First-principles data

Q: What does MACE-MPA-0 (machine-learned potential) give for Hg2ZnSTe2 (space group P3m1)?
A: The volume of the unit cell (Z = 1) is 188.8 Å³.